DFT results

Q: What does DFT (r2SCAN) give for LiMgPtAs (F-43m) (on the lattice of LiMgPtSb)?
A: The lowest zone-center optical phonon frequency (negative if imaginary) is -76.80 cm⁻¹.

Task: estimate the r2SCAN+U+rVV10 result for VNa$_3$K$_3$I$_8$ (R$\bar{3}$m).
Answer: convex hull distance ΔE$_{hull}$ 30 meV per atom, ρ$_{calc}$ 3.59 g/cm3 and formation energy per atom including spin-orbit coupling -1.375 eV/atom

Task: estimate the r2SCAN+U shifted to the HSE06 gap result for VCuNa$_2$F$_7$ (Pnma).
Answer: optical absorption edge at 1 μm⁻¹ (direct transitions only) 3.17 eV, calculated onset energy in excess of the band gap E$_g$ 0.18 eV, optical absorption edge at 10 μm⁻¹ (direct transitions only) 3.30 eV, direct optical absorption coefficient α at λ = 589 nm 0.00 per μm and theoretical maximum power conversion efficiency of a 0.5 μm thick solar cell from direct absorption 3.1 %

Task: estimate the r2SCAN + spin-orbit coupling result for PtZrGe (Pnma) (remark: The undoped crystal's own electrons and holes change the coefficient by 10 μV/K or more up to 10²⁰ per cm³ at 300 K, up to 10²¹ at 600 K and up to 10²¹ at 900 K, and the second set's often at heavier doping and lower temperature too. Those values, of which some even have their sign reversed, hang on the overlap, and on giving electrons and holes the same relaxation time. HSE06 gives these bands no gap).
Answer: S$_{undoped}$(300 K) -27 uV/K, S$_{undoped}$(600 K) -21 uV/K and S$_{undoped}$(900 K) -22 uV/K

Q: What does r2SCAN+rVV10 give for ZrSe$_4$ (P$\bar{3}$m1)?
A: The ρ$_{calc}$ is 4.91 g/cm3, the energy relative to competing phases is 303 meV per atom, the cohesion energy is 4.05 eV/atom and the N(E$_F$) is 0.45 per eV per atom.

Task: estimate the r2SCAN+U+rVV10 result for MnTlBr$_2$F (P4/mmm).
Answer: net spin moment 0.0 μB/atom

Q: What does r2SCAN+rVV10 give for ferroelectric barium aluminum oxide?
A: The ρ$_{calc}$ is 4.12 g/cm3, the energy relative to competing phases is -16 meV per atom and the cohesion energy is 6.38 eV/atom.

Task: estimate the r2SCAN+rVV10 result for the (100) surface of La$_4$As$_3$ (I$\bar{4}$3d) (outermost layer a half layer of As, subsurface 2 La).
Answer: average surface stress (f$_{xx}$ + f$_{yy}$)/2 (positive in tension) 0.8 N/m

Q: What does r2SCAN + spin-orbit coupling give for n-type conduction in Y$_2$SrSi$_3$O$_{10}$ (P$\bar{1}$)?
A: The Seebeck coefficient at room temperature and a carrier concentration of 1e+18 cm⁻³ is -405 uV/K, the Seebeck coefficient at room temperature and a carrier concentration of 1e+19 cm⁻³ is -214 uV/K and the Seebeck coefficient at room temperature and a carrier concentration of 1e+20 cm⁻³ is -70 uV/K.

Q: What does PBEsol+DMFT give for Co$_4$Mn$_3$Si (P4/mmm)?
A: The largest long-lived d-shell local moment in the paramagnetic state is 3.473 μ_B and the max. d-shell μ$_{inst}$ is 3.648 μ_B.

Q: What does r2SCAN+rVV10 give for CdKAs (P4/nmm)?
A: The modulus of elasticity in shear is 18.2 GPa, the Young's modulus (Y) is 46.0 GPa, the Poisson's ratio is 0.26, the ρ$_{calc}$ is 4.65 g/cm3, the B is 32.3 GPa and the universal anisotropic index is 0.52.

Q: What does DFT (r2SCAN) give for AlN (aluminium nitride) (P4$_2$/mnm)?
A: The highest phonon frequency at q = 0 for the cell used in the calculation is 833.7 cm⁻¹.

Task: estimate the BEEF-vdW result for the (110) surface of AgCuIn2Bi2 (F222) (7.2 Å film).
Answer: work function 4.3 eV

Task: estimate the DFT (r2SCAN) result for WYN$_3$ (Pm) (remark: without LO-TO splitting).
Answer: highest optical phonon frequency at Γ 933 cm⁻¹

Q: What does DFT (r2SCAN) give for Ir$_2$MoV (P4/mmm)?
A: The unscreened plasma energy of the conduction electrons is 7.26 eV, the lowest principal unscreened plasma frequency is 7.06 eV, the lowest plasmon energy ħω_pl is 12.98 eV, the fraction of incident sunlight absorbed by an opaque specimen is 34 %, the visible light transmittance of a 10 nm film is 11 % and the hyperbolic bandwidth is 0.00 eV.

Q: What does hybrid DFT (HSE06) give for Ga$_3$Ni$_4$Ge (R3)?
A: The calculated bandgap is 0.0 eV.

Q: What does r2SCAN + spin-orbit coupling give for Ir$_5$RhCr$_2$ (Amm2)?
A: The magnetic polarization J (spin only) is 0.20 T.

Task: estimate the DFT (r2SCAN) result for HfRh2Pt (P4/mmm).
Answer: elastic constant C$_{11}$ 384 GPa, elastic constant C$_{12}$ 176 GPa, elastic constant C$_{13}$ 182 GPa, elastic constant C$_{33}$ 373 GPa, elastic constant C$_{44}$ 167 GPa and elastic constant C$_{66}$ 163 GPa

Task: estimate the DFT (r2SCAN) result for IrNiFeTi (Pmmm).
Answer: elastic constant C$_{11}$ 334 GPa, elastic constant C$_{12}$ 192 GPa, elastic constant C$_{13}$ 165 GPa, elastic constant C$_{22}$ 291 GPa, elastic constant C$_{23}$ 163 GPa and elastic constant C$_{33}$ 264 GPa

Q: What does DFT (r2SCAN) give for Au$_5$PdCa$_8$ (I$\bar{4}$)?
A: The first-neighbor distance r(Ca–Pd) is 2.93 Å and the first-neighbor distance r(Ca–Au) is 2.98 Å.

Q: What does DFT (r2SCAN) give for Pd2AgGa2 (P4/mbm)?
A: The 450 nm reflectance is 51 %, the 550 nm reflectance is 49 %, the 633 nm reflectance is 48 % and the 650 nm reflectance is 47 %.

Q: What does HSE06 + spin-orbit coupling give for positive charge carriers (holes) in SnSe$_2$ (stannic selenide) (Fd$\bar{3}$m)?
A: The Seebeck coefficient at 900 K and a carrier concentration of 1e+18 cm⁻³ is 41 uV/K, the Seebeck coefficient at 900 K and a carrier concentration of 1e+19 cm⁻³ is 574 uV/K, the Seebeck coefficient at 900 K and a carrier concentration of 1e+20 cm⁻³ is 411 uV/K and the Seebeck coefficient at 900 K and a carrier concentration of 1e+21 cm⁻³ is 215 uV/K.

Q: What does r2SCAN+rVV10 give for monolayer α-In2Se3 (octahedral In down) on Zn(0001)?
A: The unrelaxed interfacial cleavage energy is 0.550 J m⁻², the sheet-to-surface distance is 2.93 Å, the WF of the contact is 4.37 eV and the vacuum-level shift ΔE$_{vac}$ upon sheet adsorption is -0.571 eV.

Q: What does r2SCAN+rVV10 give for Au$_2$BaSiSe$_3$S (P1) (T/K = 300)?
A: The cubic-to-harmonic force ratio in percent at classical thermal displacements is 20, the four-phonon scattering as a percentage of all scattering of heat-carrying phonons is 14 and the percent of lattice heat conduction due to interband phonon tunneling is 7.

Q: What does PBE0 give for the indium-yttrium pair (In$_{\mathrm{Hf}}$–Y$_{\mathrm{Hf}}$) in monoclinic hafnium(IV) oxide (P2$_1$/c) (remark: the host may rearrange around In_Hf–Y_Hf(0))?
A: The binding energy E$_b$ (In$_{\mathrm{Hf}}^{0}$ + Y$_{\mathrm{Hf}}^{0}$ -> (In$_{\mathrm{Hf}}$-Y$_{\mathrm{Hf}}$)$^{0}$, energy cost of separating the pair) is 1.15 eV.

Q: What does r2SCAN+rVV10 give for Cr (110) on Si-terminated Ti$_3$SiC$_2$ (0001) (312 MAX structure)?
A: The separation between the metal and substrate slabs is 1.83 Å.

Task: estimate the DFT (PBEsol) result for CoTi$_5$ (P4/mmm).
Answer: ρ$_{calc}$ 5.416 g/cm3, mean distance to the closest neighbouring atom 2.679 Å, lattice constant a 2.932 Å, unit cell dimension c 10.64 Å and mean bond length between the Co site and its 8 nearest neighbours 2.544 Å

Task: estimate the DFT (r2SCAN) result for Pd$_2$Ba$_7$Na$_3$ (Cmmm).
Answer: interband imaginary permittivity ε″ at 0.5 eV 44, interband imaginary permittivity ε″ at 0.75 eV 30, interband imaginary permittivity ε″ at 1 eV 24, interband imaginary permittivity ε″ at 1.25 eV 17, interband imaginary permittivity ε″ at 1.5 eV 11 and interband imaginary permittivity ε″ at 2 eV 4.8

Q: What does r2SCAN+D3(BJ) give for C$_{16}$H$_{11}$ClO (P1) (uniaxial strain ε = +1.5% along [010])?
A: The first-shell O bond distance (max.) is 1.226 Å and the average lateral strain is -0.713 %.

Task: estimate the DFT (r2SCAN) result for CuYSi$_2$ (Cmcm).
Answer: modulus of elasticity in shear 69.7 GPa, Young's modulus (Y) 174 GPa, Poisson's ratio 0.25, ρ$_{calc}$ 5.15 g/cm3, B 112 GPa and universal anisotropic index 0.18

Task: estimate the DFT (r2SCAN) result for Al$_4$Pd$_2$ScY (Amm2).
Answer: occupation n_3p per Al atom 2.3 and centroid of the occupied Al 3p PDOS (E$_F$ = 0) -2.85 eV

Task: estimate the DFT (r2SCAN) result for YbKS$_2$ (R$\bar{3}$m).
Answer: interband imaginary permittivity ε″ at 3 eV 1.6 and interband imaginary permittivity ε″ at 5 eV 3.7